Computed values

Task: estimate the MACE-MPA-0 (machine-learned potential) result for rhombohedral BaZn₂Al in No. 160.
Answer: volume of the unit cell (hexagonal axes) 310.4 Å³ and number of atoms in the cell 12

Task: estimate the r²SCAN+rVV10 result for orthorhombic potassium trifluoroberyllate (KBeF₃) in No. 36.
Answer: volume of the unit cell (20 atoms) 279.6 Å³

Q: What does revPBE give for monoclinic Ge₅HfN₈ in No. 6?
A: The volume of the unit cell is 191.8 Å³ and the number of atoms in the cell is 14.

Task: estimate the PBE+D3(BJ) result for beta-tritin tetranitride.
Answer: volume of the unit cell 236.1 Å³ and number of atoms in the cell 14

Q: What does r²SCAN give for tetragonal BaAuSn₂Ge in No. 107?
A: The volume of the unit cell is 264.4 Å³ and the number of atoms in the cell is 10.

Task: estimate the r²SCAN result for cubic YPd₂Ga in No. 225.
Answer: volume of the unit cell 284.8 Å³ and number of atoms in the cell 16

Q: What does HSE03 give for orthorhombic TiIr₅ in No. 65?
A: The volume of the unit cell is 169.4 Å³ and the number of atoms in the cell is 12.

Q: What does r²SCAN give for cubic HfCu₄Zn in No. 216?
A: The volume of the unit cell (Z = 4) is 320.6 Å³.

Q: What does MACE-MPA-0 (machine-learned potential) give for monoclinic lutetium orthoaluminate (LuAlO₃) in No. 12?
A: The volume of the unit cell (20 atoms) is 228.5 Å³ and the volume per atom is 11.42 Å³.

Task: estimate the r²SCAN result for BaFeN2 in Cmce.
Answer: volume of the unit cell 505.6 Å³ and number of formula units Z 8

Q: What does GGA-PBEsol give for orthorhombic Zr₂SSeTe₂ in No. 25?
A: The volume of the unit cell (12 atoms) is 337.1 Å³ and the volume per atom is 28.09 Å³.

Task: estimate the r²SCAN+U+rVV10 result for tetragonal K₂CuMnBr₆ in No. 127.
Answer: volume of the unit cell (20 atoms) 545.4 Å³